First-principles data

With r²SCAN+rVV10, we obtain for diyttrium tritelluride (#70) a ⟨q_Bader⟩(Y) of 1.86 e and a ⟨q_Bader⟩(Te) of -1.24 e.
With HSE06, we obtain for In2Ga4NP4As (#1) ((100) biaxial strain, ε = +0.5%) a lowest optical-branch frequency at the BZ center (negative for an imaginary mode) of 70.58 cm⁻¹.